In3As2Sb (Pm) by MACE-MPA-0+D3(BJ) (machine-learned potential) → unit cell volume (12 atoms) 367.5 Å³